Computed values

According to DFT (r2SCAN), Sr2ScSbO6 in C2/m has a ΔH_f of -2.96 eV/atom. At the DFT (r2SCAN) level, AlBeF5 in C2/c shows a ΔH_f of -3.71 eV/atom. At the DFT (r2SCAN) level, Sn4InPd3Sr2 in P-4m2 shows a ΔH_f of -0.67 eV/atom. According to TM, Ge6Si3C in I-4m2 (remark: doubtful: it includes the strain energy of another functional's geometry) has a ΔH_f of 0.24 eV/atom. According to DFT (r2SCAN), CuPt3 in R-3m has a ΔH_f of -0.09 eV/atom. At the hybrid DFT (HSE06) level, Mo2ZrS8 in C2/m (remark: doubtful: it includes the strain energy of another functional's geometry) shows a ΔH_f of -0.46 eV/atom. According to DFT (r2SCAN), BiFeSc4 in C2/c has a ΔH_f of -0.31 eV/atom. At the DFT (r2SCAN) level, Au2CuHf2 in I4/mmm shows a ΔH_f of -0.43 eV/atom. According to r2SCAN+rVV10, Bi3CuTi5 in P6_3/mcm has a ΔH_f of -0.25 eV/atom. At the r2SCAN+rVV10 level, Cd3CaRb4Cl12 in Im-3m shows a ΔH_f of -2.01 eV/atom. At the DFT (r2SCAN) level, Al2HfSc4 in R-3m shows a ΔH_f of -0.24 eV/atom. At the DFT (r2SCAN) level, AgCu3Sr2Sb4 in P-4m2 shows a ΔH_f of -0.50 eV/atom. According to DFT (r2SCAN), Ti3O in P6/mmm has a ΔH_f of -1.49 eV/atom. According to DFT (r2SCAN), Pt3CrO8 in P63mc has a ΔH_f of -0.91 eV/atom. At the DFT (r2SCAN) level, PtIr4La2Ge3 in P-4m2 shows a ΔH_f of -0.77 eV/atom. According to DFT (LDA), Ru3W in P6_3/mmc (remark: doubtful: it includes the strain energy of another functional's geometry) has a ΔH_f of -0.06 eV/atom. According to MACE-MPA-0 (machine-learned potential), MgHg3O4 in Cmcm (remark: doubtful: it relaxed to a cell whose proportions differ from the given one's by over 8%) has a ΔH_f of -0.92 eV/atom. At the DFT-PBEsol level, Pt2TiTa in P4/mmm shows a ΔH_f of -0.66 eV/atom. According to DFT (r2SCAN), Sn2Na5 in R-3m has a ΔH_f of -0.24 eV/atom. According to rev-vdW-DF2, Sc2MgTe4 in C2/m has a ΔH_f of -1.15 eV/atom. At the r2SCAN+U+rVV10 level, Bi2FeO7Se2Cl3 in P2_1/m shows a ΔH_f of -1.24 eV/atom. According to DFT (r2SCAN), CALYO in I4mm has a ΔH_f of -3.50 eV/atom. According to r2SCAN+SOC, Ag2Zn2CaBa in P-3m1 has a ΔH_f of -0.27 eV/atom. At the r2SCAN+U level, NpCaF6 in Fm-3m shows a ΔH_f of -4.03 eV/atom.